Task: estimate the MACE-MPA-0 (machine-learned potential) result for SnLiO₃ in No. 99.
Answer: unit-cell volume 68.97 Å³ and number of formula units Z 1

Task: estimate the r²SCANh result for InNaF₄ in No. 141.
Answer: volume of the unit cell 284.4 Å³, number of formula units Z 4 and volume per atom 11.85 Å³